monoclinic Al1 Cu1 Y4 (space group C2/c) by r2SCAN meta-GGA -> DOS at the Fermi level 0.86 per eV per atom
monoclinic C6 La1 Y2 (space group C2/m) by r2SCAN meta-GGA -> electric field gradient Vzz at La -17.6 ×10²¹ V/m², EFG asymmetry parameter η at the La site 0.49, unsigned quadrupole coupling constant (QCC) of La 87.7 MHz, highest La NQR frequency 18.3 MHz, electric field gradient Vzz at Y -12.8 ×10²¹ V/m², EFG asymmetry parameter η at the Y site 0.08
CdPd(CN)6 (space group Fm-3m) by r2SCAN meta-GGA -> calculated electronic band gap 4.50 eV
tetragonal Bi1 In2 Mg9 (space group P4/mmm) by r2SCAN meta-GGA -> bare plasma frequency ωpl 6.57 eV, root-mean-square Fermi velocity 9.97 ×10⁵ m/s, λ × ρ0 11.8 ×10⁻¹⁶ Ω m², lowest plasma frequency ωp 5.90 eV, maximum plasma energy ħω_p 6.88 eV, electrical resistivity times electron mean free path (ρ·λ) for transport along the best axis 10.9 ×10⁻¹⁶ Ω m²
Rb2LiInH6 (space group Fm-3m) by r2SCAN with spin–orbit coupling -> energy separation of the spin-split valence bands 0.00 meV, VB spin-splitting coefficient α 0.00 eV Å, spin splitting of the conduction band 0.00 meV, coefficient α of the linear-in-k spin splitting in the conduction band 0.00 eV Å
monoclinic Ga3 Y5 (space group C2/m), neutral point defect V_{Ga}, 8j site at (0.2, 0.3, 0.79), Ga-rich conditions by r2SCAN meta-GGA -> unrelaxed defect formation energy 2.44 eV, ΔM_tot -0.9 μB
monoclinic La6 Sb1 Te5 (space group C2/m) by r2SCAN+rVV10 -> Sb 5p-band center vs. EF (occupied states) -2.59 eV, number of electrons in occupied 5s states per Te atom 1.6, Te 5s-band center vs. EF (occupied states) -12.23 eV, number of electrons in occupied 5p states per Te atom 4.4, Te 5p-band center vs. EF (occupied states) -3.99 eV
hexagonal Cu1 Pb1 Sm1 (space group P6₃mc), holes by r2SCAN with spin–orbit coupling (remark: The undoped crystal's own electrons and holes change the coefficient by 10 μV/K or more up to 10²⁰ per cm³ at 300 K, up to 10²⁰ at 600 K and up to 10²¹ at 900 K, and the second set's often at heavier doping and lower temperature too. Those values, of which some even have their sign reversed, hang on the overlap, and on giving electrons and holes the same relaxation time. r2SCAN can close a real gap. In the DFT code and without spin-orbit coupling, HSE06 gives these bands no gap) -> maximum PF/τ at 300 K 0.18 ×10¹⁰ W/(m K² s), maximum PF/τ at 600 K 1.3 ×10¹⁰ W/(m K² s), maximum PF/τ at 900 K 2.6 ×10¹⁰ W/(m K² s)
Na2ScSbS4 (space group P2/m) by RS-DDH -> calculated Eg (direct) 2.388 eV
orthorhombic Au1 Sn3 Ti5 (space group Ima2) by r2SCAN meta-GGA -> number of electrons in occupied 5p states per Sn atom 3.2, Sn 5p-band center vs. EF (occupied states) -2.89 eV
Hf4InC2P (space group P-6m2) by r2SCAN meta-GGA -> average partial charge on hafnium by Bader partitioning 1.77 e, average partial charge on indium by Bader partitioning -0.96 e, average partial charge on carbon by Bader partitioning -2.25 e, average partial charge on phosphorus by Bader partitioning -1.61 e
hexagonal Cu2 La2 Pb1 Sn1 (space group P-6m2) by r2SCAN+D3(BJ) -> formation energy from the elements -0.58 eV per atom
orthorhombic La2 N3 Ni1 (space group Immm) by r2SCAN meta-GGA -> ρ_calc 7.12 g/cm3, cohesive energy (E_coh) 5.50 eV per atom, total density of states (TDOS) at EF 0.231 per eV per atom
monoclinic Nb1 O3 Rb1 (space group Cc) by DD-r2SCANH with spin-orbit coupling -> calculated electronic band gap 5.59 eV
triclinic Ca₂Fe(PO₄)₂·4H₂O (space group P-1) by r2SCAN+U -> magnetic polarization J 0.20 T
double perovskite NaLa₂OsO₆ by HSE06 hybrid DFT -> calculated minimum direct band gap 2.58 eV
orthorhombic O10 Sn3 Ti2 (space group Cmm2) by r2SCAN meta-GGA -> number of electrons in occupied 3d states per Ti atom 1.9, centre of gravity of the occupied Ti 3d states with respect to the top of the valence band -3.45 eV, number of electrons in occupied 5s states per Sn atom 0.6, centre of gravity of the occupied Sn 5s states with respect to the top of the valence band -6.78 eV, number of electrons in occupied 5p states per Sn atom 0.8, centre of gravity of the occupied Sn 5p states with respect to the top of the valence band -4.22 eV
hexagonal Au3 Nb4 (space group P6/mmm) by HSE06 hybrid DFT (remark: doubtful) -> electronic density of states near the Fermi level (within about 0.2 eV) 0.811 states/eV per atom
orthorhombic Au8 Ga3 (space group Cmmm) by r2SCAN meta-GGA -> bare plasma frequency ωpl 6.69 eV, root-mean-square Fermi velocity 10.3 ×10⁵ m/s, λ × ρ0 12.1 ×10⁻¹⁶ Ω m², lowest plasma frequency ωp 6.41 eV, maximum plasma energy ħω_p 6.99 eV, electrical resistivity times electron mean free path (ρ·λ) for transport along the best axis 11.4 ×10⁻¹⁶ Ω m²
cubic Ca6 Hf1 O8 (space group Fm-3m), electrons by r2SCAN with spin–orbit coupling -> S at carrier concentration 1e+18 cm⁻³ and T = 600 K -647 μV K⁻¹, S at carrier concentration 1e+19 cm⁻³ and T = 600 K -450 μV K⁻¹, S at carrier concentration 1e+20 cm⁻³ and T = 600 K -257 μV K⁻¹, S at carrier concentration 1e+21 cm⁻³ and T = 600 K -96 μV K⁻¹
chalcopyrite CuBSe₂ (space group I-42d) by r2SCAN meta-GGA -> B/G 1.80, longitudinal sound velocity vL 5.46 km/s, shear wave velocity 3.08 km/s, Debye sound velocity vD 3.43 km/s, TD 398 K, minimum phonon thermal conductivity 0.98 W/(m·K)
monoclinic B2 Ba2 Ca1 O6 (space group C2/m), holes by HSE06 with spin–orbit coupling -> S at carrier concentration 1e+18 cm⁻³ and T = 900 K 821 μV K⁻¹, S at carrier concentration 1e+19 cm⁻³ and T = 900 K 623 μV K⁻¹, S at carrier concentration 1e+20 cm⁻³ and T = 900 K 425 μV K⁻¹, S at carrier concentration 1e+21 cm⁻³ and T = 900 K 228 μV K⁻¹
monoclinic Ca2 Co1 Fe3 O12 Sr2 (space group Pm) by HSE06 hybrid DFT -> calculated band gap in one spin channel 1.65 eV
orthorhombic Ca1 N1 Sr2 (space group Immm) by r2SCAN+rVV10 -> R at λ = 450 nm 23 %, R at λ = 550 nm 21 %, R at λ = 633 nm 20 %, R at λ = 650 nm 21 %
Na3Cd2PtO6 (space group C2/m) by r2SCAN meta-GGA -> PDOS(EF) of cadmium 4d orbitals per eV per atom of Cd 0.064, PDOS(EF) of platinum 5d orbitals per eV per atom of Pt 1.48, PDOS(EF) of oxygen 2p orbitals per eV per atom of O 0.46
monoclinic C1 Sn7 (space group Pm) by SevenNet-l3i5 (machine-learned potential) -> frequency of the lowest Γ-point optical mode (negative values denote imaginary frequencies) 29.65 cm^-1
tetragonal Ba2 Ge1 Pt4 Zn3 (space group P-4m2) by r2SCAN meta-GGA -> unsigned quadrupole coupling constant (QCC) of Ge 14.9 MHz, highest Ge NQR frequency 2.48 MHz
orthorhombic Mg1 P2 Si1 (space group Pna2₁), (010) face, P-terminated, with MgSi beneath, from the bulk band edges by HSE06 hybrid DFT -> surface IP 5.82 eV
orthorhombic As3 Ga3 In2 S3 (space group Pmm2) by r2SCAN+rVV10 -> electric field gradient Vzz at In -9.83 ×10²¹ V/m², EFG asymmetry parameter η at the In site 0.37, unsigned quadrupole coupling constant (QCC) of In 183 MHz, highest In NQR frequency 30.2 MHz
rhombohedral C1 Mg1 N2 (space group R-3m), point defect Cu_{Mg} by HSE06 hybrid DFT -> trap level Et − Ev (+1/0) 0.17 eV, trap depth Ec − Et (+1/0) 4.91 eV, trap level Et − Ev (0/-1) 2.26 eV, trap depth Ec − Et (0/-1) 2.82 eV, trap level Et − Ev (-1/-3) 4.57 eV, trap depth Ec − Et (-1/-3) 0.52 eV
rhombohedral Li1 O6 Sr3 Ta1 (space group R-3c), holes by r2SCAN with spin–orbit coupling -> S at carrier concentration 1e+18 cm⁻³ and T = 600 K 807 μV K⁻¹, S at carrier concentration 1e+19 cm⁻³ and T = 600 K 608 μV K⁻¹, S at carrier concentration 1e+20 cm⁻³ and T = 600 K 410 μV K⁻¹, S at carrier concentration 1e+21 cm⁻³ and T = 600 K 216 μV K⁻¹
β-HfNBr (space group R-3m) by r2SCAN+rVV10 -> minimum Hf–N interatomic distance 2.12 Å, minimum Hf–Br interatomic distance 2.87 Å